With r2SCAN, we obtain for V₂LuB₆ (space group P6/mmm) a unit-cell volume of 78.48 Å³, a number of atoms in the cell of 9 and a volume per atom of 8.720 Å³.

With r2SCAN, we obtain for SrLaIr4Ge4 (space group Cmmm) a cell volume V (Z = 2) of 376.5 Å³.

Calculations on NbTaC₂ (space group P6̄m2) with PET-OMat-S (machine-learned potential) yield a unit cell volume of 53.23 Å³, a number of formula units Z of 1 and a volume per atom of 13.31 Å³.

With PBEsol, we obtain for GeS2 (space group P6222) a volume of the conventional unit cell of 259.2 Å³ and a number of formula units Z of 3.

With LAK, we obtain for rock-salt zirconium nitride a unit-cell volume (8 atoms) of 98.94 Å³.

With MACE-MPA-0 (machine-learned potential), we obtain for ordered FeSn₀.₇₅Ge₀.₂₅ (space group P4/mmm) a volume of the unit cell of 123.7 Å³ and a number of atoms in the cell of 8.

With BEEF-vdW, we obtain for lacunar spinel V₄AlS₈ (space group F4̄3m) a cell volume V (Z = 4) of 928.2 Å³ and a volume per atom of 17.85 Å³.

Calculations on Nb3Br8 (space group R-3m) with optB86b-vdW yield a volume of the conventional unit cell (hexagonal axes) of 1684 Å³ and a number of formula units Z of 6.

Calculations on Pd (space group Fm-3m) with r2SCAN yield a unit cell volume (4 atoms) of 60.04 Å³.

Calculations on tetragonal perovskite barium titanate with PET-OMAD-S (machine-learned potential) yield a cell volume V of 63.68 Å³ and a number of atoms in the cell of 5.

With MS-PBEl, we obtain for hcp Ru (space group P63/mmc) a unit cell volume of 26.88 Å³ and a number of atoms in the cell of 2.

Calculations on Ta₃NbCN₃ (space group P3m1) with r2SCAN+D3(BJ)-ATM yield a unit cell volume (Z = 1) of 87.10 Å³ and a volume per atom of 10.89 Å³.

With r2SCAN, we obtain for Cd₂RbBO₃Cl₂ (space group R32) a conventional cell volume (hexagonal axes, 27 atoms) of 688.4 Å³.

Calculations on AgCu₂Ca₅ (space group I4/mcm) with r2SCAN yield a cell volume V of 887.0 Å³ and a number of atoms in the cell of 32.

Calculations on TlHI2 (space group I4/mcm) with rVV10 yield a cell volume V of 531.1 Å³ and a number of formula units Z of 4.

With r2SCAN, we obtain for PbNi₆Ti (space group P4/mmm) a unit cell volume of 98.85 Å³, a number of formula units Z of 1 and a volume per atom of 12.36 Å³.